First-principles data

crystal	symmetry	functional	remark	result
Rb₂IrF₆	P3̄m1	r²SCAN	-	electron effective mass mn* (density of states) 13 m_0; Nc at 300 K 1.2e+21 cm^-3; spacing of the two lowest conduction bands in the spin channel of the CBM 2.61 eV; hole effective mass 18 m_0; effective hole mass for density of states calculations 19 m_0; valence band effective density of states Nv at 300 K 2.1e+21 cm^-3
IrMn8	I4/mmm	r²SCAN	not the ground state; doubtful	GH 154.4 GPa; isotropic Young's modulus in the Voigt–Reuss–Hill (VRH) scheme 398.5 GPa; elastic constant C11 561.6 GPa; elastic constant C12 138.4 GPa; elastic constant C13 250.0 GPa; elastic constant C33 450.8 GPa